DFT results

At the HSE06 with spin–orbit coupling level, orthorhombic MgOs3B4 (space group Cmcm, orthorhombic) shows a thermopower S (undoped, T = 300 K) of -1 uV/K, a thermopower S (undoped, T = 600 K) of -3 uV/K and a thermopower S (undoped, T = 900 K) of -3 uV/K.
At the r2SCAN with spin–orbit coupling level, CuAlTe2 (space group I-42d) shows a thermopower S (undoped, T = 900 K) of -213 uV/K.
According to r2SCAN with spin–orbit coupling, Mg8ZnN6 (space group P63/mcm) has a thermopower S (undoped, T = 900 K) of -657 uV/K.
At the r2SCAN with spin–orbit coupling level, tetragonal silver aluminum telluride (space group I-42d, tetragonal) shows a thermopower S (undoped, T = 900 K) of -541 uV/K.
According to r2SCAN with spin–orbit coupling, BaPdAs2 (space group Cmcm) (remark: The undoped crystal's own electrons and holes change the coefficient by 10 μV/K or more up to 10²¹ per cm³ at 300 K, up to 10²¹ at 600 K and up to 10²¹ at 900 K, and the second set's often at heavier doping and lower temperature too. Those values, of which some even have their sign reversed, hang on the overlap, and on giving electrons and holes the same relaxation time. r2SCAN can close a real gap) has a thermopower S (undoped, T = 600 K) of 1 uV/K and a thermopower S (undoped, T = 900 K) of -5 uV/K.
At the HSE06 with spin–orbit coupling level, hexagonal IrAl3 (space group P63/mmc, hexagonal) shows a thermopower S (undoped, T = 300 K) of -4 uV/K, a thermopower S (undoped, T = 600 K) of -7 uV/K and a thermopower S (undoped, T = 900 K) of -8 uV/K.
At the r2SCAN with spin–orbit coupling level, Sn3As2Te2S4 (space group R-3m) (remark: The undoped crystal's own electrons and holes change the coefficient by 10 μV/K or more up to 10¹⁸ per cm³ at 300 K, up to 10¹⁹ at 600 K and up to 10²⁰ at 900 K, and the second set's often at heavier doping and lower temperature too. Those values hang on the gap, and on giving electrons and holes the same relaxation time. r2SCAN usually makes a gap too narrow. HSE06 gives these bands a gap of 0.18 eV) shows an intrinsic a-axis thermopower at 300 K of 159 uV/K, an intrinsic a-axis thermopower at 600 K of 81 uV/K and an intrinsic a-axis thermopower at 900 K of 46 uV/K.
According to r2SCAN with spin–orbit coupling, In4Te3 (space group Pnnm) (remark: The undoped crystal's own electrons and holes change the coefficient by 10 μV/K or more up to 10¹⁸ per cm³ at 600 K and up to 10¹⁹ at 900 K, and the second set's often at heavier doping and lower temperature too. Those values, of which some even have their sign reversed, hang on the gap, and on giving electrons and holes the same relaxation time. r2SCAN usually makes a gap too narrow. HSE06 gives these bands a gap of 0.44 eV) has an intrinsic a-axis thermopower at 300 K of -363 uV/K, an intrinsic a-axis thermopower at 600 K of -288 uV/K, an intrinsic a-axis thermopower at 900 K of -273 uV/K, an intrinsic Seebeck coefficient along the b axis at 300 K of 242 uV/K and an intrinsic Seebeck coefficient along the b axis at 600 K of 84 uV/K.
At the r2SCAN with spin–orbit coupling level, orthorhombic Ag2SiTe2Se (space group Cmc21, orthorhombic) (remark: The undoped crystal's own electrons and holes change the coefficient by 10 μV/K or more up to 10¹⁸ per cm³ at 600 K and up to 10¹⁹ at 900 K, and the second set's often at heavier doping and lower temperature too. Those values hang on the gap, and on giving electrons and holes the same relaxation time. r2SCAN usually makes a gap too narrow. HSE06 gives these bands a gap of 1.03 eV) shows a thermopower S (undoped, T = 600 K) of -330 uV/K and a thermopower S (undoped, T = 900 K) of -146 uV/K.
At the r2SCAN with spin–orbit coupling level, β-HgS (space group F-43m) (remark: The undoped crystal's own electrons and holes change the coefficient by 10 μV/K or more up to 10¹⁹ per cm³ at 300 K, up to 10²⁰ at 600 K and up to 10²⁰ at 900 K, and the second set's often at heavier doping and lower temperature too. Those values, of which some even have their sign reversed, hang on the gap, and on giving electrons and holes the same relaxation time. r2SCAN usually makes a gap too narrow. HSE06 gives these bands a gap of 0.37 eV) shows a thermopower S (undoped, T = 300 K) of -75 uV/K, a thermopower S (undoped, T = 600 K) of -49 uV/K and a thermopower S (undoped, T = 900 K) of -37 uV/K.
According to r2SCAN with spin–orbit coupling, tetragonal Cu2MgTiSe4 (space group I-42m, tetragonal) (remark: The undoped crystal's own electrons and holes change the coefficient by 10 μV/K or more up to 10¹⁸ per cm³ at 600 K and up to 10¹⁹ at 900 K, and the second set's often at heavier doping and lower temperature too. Those values hang on the gap, and on giving electrons and holes the same relaxation time. r2SCAN usually makes a gap too narrow. HSE06 gives these bands a gap of 1.71 eV) has an intrinsic a-axis thermopower at 600 K of -46 uV/K, an intrinsic a-axis thermopower at 900 K of 16 uV/K, an intrinsic Seebeck coefficient along the c axis at 600 K of -353 uV/K and an intrinsic Seebeck coefficient along the c axis at 900 K of -170 uV/K.
According to r2SCAN with spin–orbit coupling, monoclinic TeSe5 (space group C2, monoclinic) (remark: The undoped crystal's own electrons and holes change the coefficient by 10 μV/K or more up to 10¹⁸ per cm³ at 900 K, and the second set's often at heavier doping and lower temperature too. Those values hang on the gap, and on giving electrons and holes the same relaxation time. r2SCAN usually makes a gap too narrow. HSE06 gives these bands a gap of 1.30 eV) has a Seebeck coefficient S of the undoped material in its most conductive direction at 900 K of 60 uV/K, a thermoelectric power of the undoped crystal along its second-best conducting axis at 600 K of -157 uV/K and a Seebeck coefficient S of the undoped material at 600 K along the principal axis of lowest conductivity of -122 uV/K.
At the r2SCAN with spin–orbit coupling level, hexagonal BaZnSi (space group P63/mmc, hexagonal) (remark: The undoped crystal's own electrons and holes change the coefficient by 10 μV/K or more up to 10²¹ per cm³ at 300 K, up to 10²¹ at 600 K and up to 10²¹ at 900 K, and the second set's often at heavier doping and lower temperature too. Those values, of which some even have their sign reversed, hang on the overlap, and on giving electrons and holes the same relaxation time. r2SCAN can close a real gap. HSE06 gives these bands no gap) shows an intrinsic a-axis thermopower at 300 K of 2 uV/K, an intrinsic a-axis thermopower at 600 K of 6 uV/K, an intrinsic a-axis thermopower at 900 K of 12 uV/K, an intrinsic Seebeck coefficient along the c axis at 300 K of -31 uV/K, an intrinsic Seebeck coefficient along the c axis at 600 K of -57 uV/K and an intrinsic Seebeck coefficient along the c axis at 900 K of -74 uV/K.
According to r2SCAN with spin–orbit coupling, LaTiGe3 (space group P63/mmc) (remark: The undoped crystal's own electrons and holes change the coefficient by 10 μV/K or more up to 10²¹ per cm³ at 300 K, up to 10²¹ at 600 K and up to 10²¹ at 900 K, and the second set's often at heavier doping and lower temperature too. Those values, of which some even have their sign reversed, hang on the overlap, and on giving electrons and holes the same relaxation time. HSE06 gives these bands no gap) has a thermopower S (undoped, T = 300 K) of -6 uV/K, a thermopower S (undoped, T = 600 K) of -11 uV/K and a thermopower S (undoped, T = 900 K) of -14 uV/K.
At the r2SCAN with spin–orbit coupling level, orthorhombic thallium pentaphosphide (space group Pmc21, orthorhombic) (remark: The undoped crystal's own electrons and holes change the coefficient by 10 μV/K or more up to 10¹⁸ per cm³ at 900 K, and the second set's often at heavier doping and lower temperature too. Those values hang on the gap, and on giving electrons and holes the same relaxation time. r2SCAN usually makes a gap too narrow. HSE06 gives these bands a gap of 1.67 eV) shows an intrinsic a-axis thermopower at 900 K of 329 uV/K, an intrinsic Seebeck coefficient along the b axis at 900 K of -319 uV/K and an intrinsic Seebeck coefficient along the c axis at 900 K of -693 uV/K.
At the r2SCAN with spin–orbit coupling level, monoclinic AgCuTiTe3 (space group C2/m, monoclinic) (remark: The undoped crystal's own electrons and holes change the coefficient by 10 μV/K or more up to 10¹⁹ per cm³ at 300 K, up to 10²⁰ at 600 K and up to 10²⁰ at 900 K, and the second set's often at heavier doping and lower temperature too. Those values hang on the gap, and on giving electrons and holes the same relaxation time. r2SCAN usually makes a gap too narrow. HSE06 gives these bands a gap of 0.46 eV) shows a thermopower S (undoped, T = 300 K) of 82 uV/K, a thermopower S (undoped, T = 600 K) of 40 uV/K and a thermopower S (undoped, T = 900 K) of 40 uV/K.
According to r2SCAN with spin–orbit coupling, hexagonal DyIr3B2 (space group P6/mmm, hexagonal) (remark: The undoped crystal's own electrons and holes change the coefficient by 10 μV/K or more up to 10²¹ per cm³ at 300 K, up to 10²¹ at 600 K and up to 10²¹ at 900 K, and the second set's often at heavier doping and lower temperature too. Those values, of which some even have their sign reversed, hang on the overlap, and on giving electrons and holes the same relaxation time. r2SCAN can close a real gap. In the DFT code and without spin-orbit coupling, HSE06 gives these bands no gap) has an intrinsic a-axis thermopower at 300 K of -2 uV/K, an intrinsic a-axis thermopower at 600 K of -7 uV/K, an intrinsic a-axis thermopower at 900 K of -15 uV/K, an intrinsic Seebeck coefficient along the c axis at 300 K of -16 uV/K, an intrinsic Seebeck coefficient along the c axis at 600 K of -28 uV/K and an intrinsic Seebeck coefficient along the c axis at 900 K of -35 uV/K.
At the r2SCAN with spin–orbit coupling level, monoclinic As2Se2S (space group C2/m, monoclinic) (remark: The undoped crystal's own electrons and holes change the coefficient by 10 μV/K or more up to 10¹⁹ per cm³ at 900 K, and the second set's often at heavier doping and lower temperature too. Those values hang on the gap, and on giving electrons and holes the same relaxation time. r2SCAN usually makes a gap too narrow. HSE06 gives these bands a gap of 1.18 eV) shows a thermopower S (undoped, T = 600 K) of -433 uV/K and a thermopower S (undoped, T = 900 K) of -311 uV/K.
At the HSE06 with spin–orbit coupling level, monoclinic Al3AsTe3 (space group Cm, monoclinic) shows a Seebeck coefficient S of the undoped material in its most conductive direction at 600 K of 305 uV/K, a Seebeck coefficient S of the undoped material in its most conductive direction at 900 K of 161 uV/K, a thermoelectric power of the undoped crystal along its second-best conducting axis at 600 K of -872 uV/K, a thermoelectric power of the undoped crystal along its second-best conducting axis at 900 K of -660 uV/K, a Seebeck coefficient S of the undoped material at 600 K along the principal axis of lowest conductivity of -970 uV/K and a Seebeck coefficient S of the undoped material at 900 K along the principal axis of lowest conductivity of -699 uV/K.
According to HSE06 with spin–orbit coupling, orthorhombic CsLuCdTe3 (space group Cmcm, orthorhombic) has a thermopower S (undoped, T = 900 K) of -109 uV/K.
According to r2SCAN with spin–orbit coupling, hexagonal YbHgSn (space group P63mc, hexagonal) (remark: The undoped crystal's own electrons and holes change the coefficient by 10 μV/K or more up to 10²¹ per cm³ at 300 K, up to 10²¹ at 600 K and up to 10²¹ at 900 K, and the second set's often at heavier doping and lower temperature too. Those values, of which some even have their sign reversed, hang on the overlap, and on giving electrons and holes the same relaxation time. r2SCAN can close a real gap) has a thermopower S (undoped, T = 300 K) of -53 uV/K, a thermopower S (undoped, T = 600 K) of -70 uV/K and a thermopower S (undoped, T = 900 K) of -75 uV/K.
At the HSE06 with spin–orbit coupling level, tetragonal ordered Sn0.25Ge0.25Si0.5 (space group I-42d, tetragonal) shows a thermopower S (undoped, T = 600 K) of -98 uV/K and a thermopower S (undoped, T = 900 K) of -81 uV/K.
According to HSE06 with spin–orbit coupling, NiSiTe (space group Pca21) has an intrinsic a-axis thermopower at 300 K of 37 uV/K, an intrinsic a-axis thermopower at 600 K of 60 uV/K, an intrinsic a-axis thermopower at 900 K of 68 uV/K, an intrinsic Seebeck coefficient along the b axis at 300 K of 40 uV/K, an intrinsic Seebeck coefficient along the b axis at 600 K of 72 uV/K and an intrinsic Seebeck coefficient along the b axis at 900 K of 85 uV/K.
At the r2SCAN with spin–orbit coupling level, trigonal arsenic triselenide (space group P-3m1, trigonal) (remark: The undoped crystal's own electrons and holes change the coefficient by 10 μV/K or more up to 10¹⁸ per cm³ at 600 K and up to 10¹⁹ at 900 K, and the second set's often at heavier doping and lower temperature too. Those values, of which some even have their sign reversed, hang on the gap, and on giving electrons and holes the same relaxation time. r2SCAN usually makes a gap too narrow. HSE06 gives these bands a gap of 0.83 eV) shows an intrinsic a-axis thermopower at 600 K of -259 uV/K, an intrinsic a-axis thermopower at 900 K of -153 uV/K, an intrinsic Seebeck coefficient along the c axis at 600 K of 185 uV/K and an intrinsic Seebeck coefficient along the c axis at 900 K of 112 uV/K.